DFT results

* CeCuGe (space group P6_3/mmc, hexagonal): DFT-r2SCAN volume dependence of the magnetic moment, ∂ln m/∂ln V 0.29, inverse volume compressibility 77.7 GPa